At the PBE+D3(BJ) level, SnGeS2Se2 [Pm] shows a volume of the conventional unit cell of 134.0 Å³ and a number of formula units Z of 1. At the r2SCAN level, Li3EuBi2 [P-3m1] shows a volume of the conventional unit cell of 145.3 Å³, a number of formula units Z of 1 and a volume per atom of 24.22 Å³.